Simulation summary

r2SCAN+rVV10 run on monoclinic CdCl2FTl in P2_1/m, no. 11 finished: E_exf per unit area = 13.7 meV Å⁻², E_exf per atom = 51 meV per atom, exfoliation energy without layer relaxation = 17.0 meV Å⁻², monolayer IP = 7.28 eV
r2SCAN+rVV10 run on orthorhombic ordered BiTe0.5S2.5 in Pmmn, no. 59 finished: E_exf per unit area = 32.2 meV Å⁻², exfoliation energy excluding the vdW contribution = 17.75 meV Å⁻²
r2SCAN+rVV10 run on Ca3Cu2Sn2P4 in P-3m1 finished: E_exf per unit area = 23.8 meV Å⁻², E_exf per atom = 30 meV per atom, E_exf (lower-energy stacking) = 30.8 meV Å⁻²
r2SCAN+rVV10 run on orthorhombic BrPuS in Pmmn, no. 59 finished: E_exf per unit area = 14.6 meV Å⁻², E_exf per atom = 57 meV per atom, monolayer IP = 5.65 eV, electron affinity of an isolated layer = 4.90 eV
r2SCAN+rVV10 run on trigonal V7CH3Se14 in P3, no. 143 finished: E_exf per unit area = 13.4 meV Å⁻²
r2SCAN+U+rVV10 run on triclinic Ag2Br8KMn in P-1, no. 2 finished: E_exf per unit area = 14.6 meV Å⁻², E_exf per atom = 72 meV per atom, monolayer IP = 6.74 eV, electron affinity of an isolated layer = 6.63 eV
r2SCAN+rVV10 run on trigonal As2Bi4S3 in P-3m1, no. 164 finished: E_exf per unit area = 18.2 meV Å⁻², E_exf per atom = 30 meV per atom, monolayer IP = 6.03 eV
r2SCAN+rVV10 run on rhombohedral BrHIU in R3m, no. 160 finished: E_exf per unit area = 14.4 meV Å⁻², E_exf per atom = 51 meV per atom, vacuum level difference between the two sides of the monolayer = 0.05 eV
r2SCAN+U+rVV10 run on monoclinic Br6CoSn in C2/c, no. 15 finished: E_exf per unit area = 12.9 meV Å⁻², E_exf per atom = 60 meV per atom, monolayer IP = 7.24 eV
r2SCAN+rVV10 run on trigonal BrInS in P3m1, no. 156 finished: E_exf per unit area = 14.2 meV Å⁻², E_exf per atom = 60 meV per atom, vacuum level difference between the two sides of the monolayer = 0.35 eV, monolayer thickness between outermost atomic centers = 3.04 angstrom
r2SCAN+rVV10 run on triclinic BaF12Sb2 in P-1, no. 2 finished: E_exf per unit area = 17.5 meV Å⁻², E_exf per atom = 28 meV per atom, monolayer IP = 11.24 eV
r2SCAN+rVV10 run on monoclinic C6H4Ag2N4 in P2_1/c, no. 14 finished: E_exf per unit area = 22.6 meV Å⁻², E_exf per atom = 79 meV per atom, monolayer IP = 5.19 eV, electron affinity of an isolated layer = 1.55 eV, monolayer thickness between outermost atomic centers = 1.86 angstrom
vdW-DF3-opt2 run on rhombohedral BaIPb in R-3m, no. 166 finished: E_exf per unit area = 11.0 meV Å⁻², single-layer E_vac − E_VBM (E_vac − E_F for a metal) = 4.70 eV, areal magnetization of an isolated monolayer = 0 μB per nm², calculated minimum vertical gap of the isolated monolayer minus its band gap = 0.00 eV, calculated band gap shift of the free-standing single layer relative to the bulk = 0.09 eV
r2SCAN+U+rVV10 run on triclinic Al2CuO12Si4 in P-1, no. 2 finished: E_exf per unit area = 17.1 meV Å⁻²
r2SCAN+rVV10 run on monoclinic In2STe2 in C2/m, no. 12 finished: E_exf per unit area = 15.6 meV Å⁻², E_exf per atom = 80 meV per atom, monolayer IP = 5.91 eV, electron affinity of an isolated layer = 4.26 eV